Calculated properties

1. monoclinic As4Se2S3 (C2/c), -3.6% uniaxial strain along [100], other dimensions held: revPBE0 (remark: doubtful) absorption index k at 589 nm 0.003